DFT results

crystal & space group & method & conventional cell volume [Å³] & number of formula units Z & volume per atom [Å³] \\
\hline
SnAlF$_{7}$ & Imma & DFT (r2SCAN) & 510.1 & 4 & 14.17 \\